Calculated properties

When the (001) surface of PbTi3O7 in P21/m (ending in O over O and Ti, from the bulk band edges) is calculated with DFT-HSE06, the CBM depth below vacuum is 2.44 eV.
We ran r2SCAN+rVV10 on the (100) surface of C14H20CoCuN4O12 in P-1 (ending in O over H and HO, from the bulk band edges) and found that its CBM depth below vacuum is 4.04 eV.
We ran DFT-HSE06 on Cd3Mg2Se5(001) in I-4m2 (terminated by half a plane of Cd over Se, Mg, Se, Cd, Se and Cd, from the bulk band edges) and found that its CBM depth below vacuum is 3.99 eV.
We ran DFT-HSE06 on Fe2TlS2(150) in Cmcm (terminated by S over TlFe2, from the bulk band edges) and found that its CBM depth below vacuum is 3.52 eV.
When Ru2CaBa3O9(01-11) in P-3m1 (terminated by Ba2O (out of Ba3O) over O, from the bulk band edges) is calculated with DFT-HSE06, the CBM depth below vacuum is 1.43 eV.
We ran r2SCAN+rVV10 on Al2Ba2S5(110) in C2/c (terminated by S over Ba, from the bulk band edges) and found that its CBM depth below vacuum is 1.96 eV.
When Ga2SiTe(110) in I-42d (terminated by Ga over SiTe, from the bulk band edges) is calculated with DFT-HSE06, the CBM depth below vacuum is 3.66 eV.
We ran DFT-r2SCAN on Bi3AsSe3(010) in P21/m (slab thickness = 8.4 Å) and found that its CBM depth below vacuum is 4.39 eV.